Calculated properties

* Bi4Ni4TiZrMg2 (space group I-4): DFT-PBEsol volume of the unit cell (24 atoms) 461.0 Å³, volume per atom 19.21 Å³
* LiAgHfTe3 (space group P21/m): r²SCAN+rVV10 volume of the conventional unit cell (Z = 2) 320.6 Å³, volume per atom 26.72 Å³
* TiBaO3 (space group Amm2): SevenNet-l3i5 (machine-learned potential) unit cell volume (Z = 2) 135.7 Å³
* K2Cs2OAt2 (space group I4/mmm): r²SCAN+D3(BJ) cell volume V (Z = 2) 575.6 Å³
* CaZnSn (space group P63mc): DFT-PBEsol conventional cell volume (6 atoms) 136.9 Å³
* Cu3O3F (space group P-1): DFT-r2SCAN unit cell volume 146.3 Å³, number of atoms in the cell 14, volume per atom 10.45 Å³
* CeBaK2F8 (space group I-4m2): DFT-r2SCAN cell volume V (24 atoms) 419.8 Å³
* Ti2Ru4PtAl3 (space group R3m): DFT-r2SCAN unit cell volume (hexagonal axes) 415.6 Å³, number of atoms in the cell 30, volume per atom 13.85 Å³
* α-Ni2SiO4: r²SCAN+U+rVV10 cell volume 281.4 Å³, number of atoms in the cell 28
* GaCoRuNb (space group F-43m): DFT-r2SCAN unit cell volume (Z = 4) 223.7 Å³, volume per atom 13.98 Å³
* Sn4PbGe3 (space group Pm): DFT-PBEsol unit cell volume (8 atoms) 246.4 Å³
* LuPtSn (space group P-62m): DFT-r2SCAN volume of the unit cell (9 atoms) 187.2 Å³, volume per atom 20.80 Å³
* Co2TiGe (space group P4/mmm): PET-OMat-S (machine-learned potential) unit cell volume (4 atoms) 50.74 Å³, volume per atom 12.69 Å³
* Al6WTaTi4 (space group C2/m): r²SCAN-L unit cell volume 379.3 Å³, number of formula units Z 2
* NiNaO2 (space group P21/c): DFT-HSE06 volume of the unit cell 78.05 Å³, number of atoms in the cell 8, volume per atom 9.757 Å³
* TiO2-II (space group Pbcn): Buckingham (force field) unit cell volume 120.1 Å³, number of atoms in the cell 12
* Bi4Te (space group P-3m1): r²SCAN+rVV10 volume of the conventional unit cell 530.1 Å³, number of atoms in the cell 15
* Hg3S2 (space group P3221): HSE06+D3 cell volume (Z = 3) 358.5 Å³, volume per atom 23.90 Å³
* SrI2 (space group Pbcn): vdW-DF3-opt2 unit cell volume (12 atoms) 547.4 Å³, volume per atom 45.62 Å³
* HgPd3 (space group I4/mmm): DFT-r2SCAN unit-cell volume (Z = 2) 129.0 Å³
* Zn3MgSe4 (space group I-42m): r²SCAN+rVV10 volume of the unit cell 373.0 Å³, number of atoms in the cell 16
* Au3In (space group Pm-3m): PET-OMAD-S (machine-learned potential) cell volume (Z = 1) 71.77 Å³, volume per atom 17.94 Å³
* Zn2SSe (space group P-4m2): PBE+D3(BJ) cell volume (4 atoms) 83.82 Å³
* Ga3RhScY2Ge2 (space group Amm2): DFT-r2SCAN volume of the conventional unit cell (18 atoms) 337.7 Å³, volume per atom 18.76 Å³